compound, space group, functional, result
Ba2SrSnS4, "Imma, orthorhombic", r2SCAN+rVV10, electron mass (along b) 0.48 m_e; electron mass (along a) 0.52 m_e; electron mass (along c) 0.57 m_e
Ba2MgBiAs, "Cmc21, orthorhombic", r2SCAN+rVV10, electron mass (along c) 0.19 m_e; electron mass (along a) 0.23 m_e; electron mass (along b) 0.26 m_e
Cu2NiAsO6, C2/c, r2SCAN+U, electron mass (along b) 2.9 m_e; electron mass (at 30° from the normal to the ab plane) 7.8 m_e; electron mass (at 4° from [101]) 20 m_e
CrV3O9, C2/c, r2SCAN+U, electron mass (at 17° from c) 1.8 m_e; electron mass (along b) 1.9 m_e; electron mass (at 17° from the normal to the bc plane) 3.9 m_e
CsC3ON3, "P21/c, monoclinic", r²SCAN, electron mass (along a) 4.8 m_e
K3PdIn3O8, "R-3m, rhombohedral", r²SCAN, electron mass (in the ab plane) 0.89 m_e; electron mass (along c) 2.6 m_e
Ca2ZnAsP, Cmc21, r²SCAN, electron mass (along a) 0.17 m_e; electron mass (along c) 0.88 m_e; electron mass (along b) 1.3 m_e
Li2YScS4, "P2/m, monoclinic", r²SCAN, electron mass (at 5° from c) 0.56 m_e; electron mass (along b) 0.58 m_e; electron mass (at 5° from the normal to the bc plane) 0.88 m_e
BaGdAgS3, "Cmcm, orthorhombic", r2SCAN+rVV10, electron mass (along a) 0.53 m_e; electron mass (along b) 1.0 m_e; electron mass (along c) 1.2 m_e
Sr3LaMnCrO8, Amm2, r2SCAN+U, electron mass (along b) 0.46 m_e; electron mass (along a) 0.49 m_e
InTiVCl6, "C2/c, monoclinic", r2SCAN+U+rVV10, electron mass (at 2° from [101]) 6.2 m_e; electron mass (at 27° from a) 27 m_e
Mn(SO4)2 (manganese(IV) sulfate), "R3, rhombohedral", r2SCAN+U, electron mass (in the ab plane) 11 m_e; electron mass (along c) 7.6 m_e
C2H6N4S2, C2/c, r2SCAN+rVV10, electron mass (at 18° from the normal to the bc plane) 2.0 m_e; electron mass (along b) 6.8 m_e; electron mass (at 18° from c) 7.5 m_e
Na4P2Se6, "C2/m, monoclinic", r2SCAN+rVV10, electron mass (along b) 0.40 m_e; electron mass (at 8° from [101]) 0.49 m_e; electron mass (at 2° from [10−1]) 1.6 m_e
BaCdSbI, R-3m, r2SCAN+rVV10, electron mass (in the ab plane) 0.076 m_e
TbMoO4F, P21/c, r²SCAN, electron mass (at 4° from a) 2.4 m_e; electron mass (at 4° from the normal to the ab plane) 2.8 m_e; electron mass (along b) 26 m_e